Calculated properties

formula & theory & remark & harmonic specific heat at 100 K [J/(g K)] & harmonic specific heat at 150 K [J/(g K)] & harmonic specific heat at 200 K [J/(g K)] & harmonic specific heat at 250 K [J/(g K)] & harmonic specific heat at 300 K [J/(g K)] & harmonic specific heat at 400 K [J/(g K)] \\
\hline
amorphous ZrSrAlLaON (19.5 at.% Zr, 14.3 at.% Sr, 7.4 at.% Al, 2.2 at.% La, 35.2 at.% O and 21.6 at.% N) & r2SCAN+rVV10 & a learned potential made the glass & 0.197 & 0.286 & 0.354 & 0.404 & 0.440 & 0.485 \\
amorphous Ge–Sb–Te–Se (10 at.% Ge, 21 at.% Sb, 59 at.% Te and 10 at.% Se) & r2SCAN+rVV10 & a learned potential made the glass & 0.176 & 0.195 & 0.203 & 0.207 & 0.210 & 0.212 \\